Calculated properties

monoclinic SnMnCu2O4 [P2/m] was studied in r2SCAN+U, where its volume of the conventional unit cell equals 104.3 Å³ and its number of formula units Z equals 1.
Zr4ICl3 [Pm] was studied in optB86b-vdW, where its volume of the conventional unit cell equals 195.8 Å³ and its number of atoms in the cell equals 8.
Within LC-ωPBE, rhombohedral MgCd3S3Te [R3m] is found to have a volume of the conventional unit cell (hexagonal axes) of 625.5 Å³ and a number of formula units Z of 3.
Within Stillinger-Weber (force field), trigonal Cd2SSe [P3m1] is found to have a volume of the conventional unit cell of 104.9 Å³ and a number of atoms in the cell of 4.
Within PET-OMat-S (machine-learned potential), orthorhombic SnMn4Sr2Si3 [Amm2] is found to have a volume of the conventional unit cell of 380.4 Å³ and a number of formula units Z of 2.
Within LDA, rutile GeO2 [P4_2/mnm] is found to have a volume of the conventional unit cell (6 atoms) of 55.42 Å³.
Ta2NiPd3Au2 [C222] was studied in r2SCAN, where its volume of the conventional unit cell equals 245.4 Å³ and its number of formula units Z equals 2.
Within r2SCAN, KBa3Ti2Nb2O12 [P-4m2] is found to have a volume of the conventional unit cell of 260.4 Å³ and a number of atoms in the cell of 20.
Within r2SCAN+U+rVV10, Tl2FeSnCl6 [P-1] is found to have a volume of the conventional unit cell of 272.3 Å³, a number of formula units Z of 1 and a volume per atom of 27.23 Å³.
orthorhombic BaK4Br6 [Cmcm] was studied in r2SCAN+rVV10, where its volume of the conventional unit cell (44 atoms) equals 1563 Å³.
Within rVV10+U, tetragonal Ga2AuAgLa [P4/nmm] is found to have a volume of the conventional unit cell of 220.2 Å³, a number of formula units Z of 2 and a volume per atom of 22.02 Å³.
monoclinic Ga2CuAgTe3S [Cm] was studied in PBEsol, where its volume of the conventional unit cell equals 413.5 Å³ and its number of atoms in the cell equals 16.
CSi3 [P-3m1] was studied in LDA, where its volume of the conventional unit cell (Z = 2) equals 113.3 Å³ and its volume per atom equals 14.16 Å³.
Within rMS-RPBEl, trigonal Al2InN3 [P-3m1] is found to have a volume of the conventional unit cell (Z = 1) of 59.31 Å³ and a volume per atom of 9.885 Å³.
tetragonal Ta2HfSi2 [P4/mbm] was studied in mBEEF, where its volume of the conventional unit cell equals 158.2 Å³ and its number of atoms in the cell equals 10.
orthorhombic AlGaBP3 [Imm2] was studied in PET-OMAD-S (machine-learned potential), where its volume of the conventional unit cell equals 204.7 Å³ and its number of formula units Z equals 2.
PbSn4S5 [R-3m] was studied in r2SCAN, where its volume of the conventional unit cell (hexagonal axes, Z = 3) equals 748.1 Å³ and its volume per atom equals 24.94 Å³.
hexagonal TiO2 [P6_222] was studied in r2SCAN, where its volume of the conventional unit cell (Z = 3) equals 178.1 Å³.
Within PBEsol+U, cubic GdO2 [Fm-3m] is found to have a volume of the conventional unit cell (12 atoms) of 161.9 Å³.
Sr3CaMgIn3 [R3m] was studied in PBEsol, where its volume of the conventional unit cell (hexagonal axes, 24 atoms) equals 752.1 Å³.
Within SevenNet-0 (machine-learned potential), rhombohedral PdCo [R-3m] is found to have a volume of the conventional unit cell (hexagonal axes) of 80.76 Å³, a number of formula units Z of 3 and a volume per atom of 13.46 Å³.
Within rVV10, SeOF2 [P1] is found to have a volume of the conventional unit cell (4 atoms) of 67.06 Å³.
monoclinic SrCaO4 [C2/m] was studied in r2SCAN, where its volume of the conventional unit cell equals 155.5 Å³, its number of atoms in the cell equals 12 and its volume per atom equals 12.96 Å³.
monoclinic Ti3S4F [P2_1/c] was studied in r2SCAN+rVV10, where its volume of the conventional unit cell (Z = 4) equals 542.1 Å³.